DFT results

compound; space group; theory; spectral width of the hyperbolic regime [eV]; ⟨ε2^inter⟩ (800–2500 nm)
Au5Ga4; I4/m; r²SCAN; 0.00; 55